formula; symmetry; method; DMFT mass enhancement 1/Z; Sommerfeld coefficient γ per formula unit from DMFT [mJ/(mol K²)]; maximum instantaneous local moment along a single axis (DMFT) [μ_B]; largest screened local moment along one axis from paramagnetic DMFT [μ_B]; calculated paramagnetic-phase band gap from dynamical mean-field theory [eV]
O6Os2Ru; Pnnm; PBEsol+DMFT at 600 K, paramagnetic; 1.07; 22.3; 1.41; 0.23; 0.0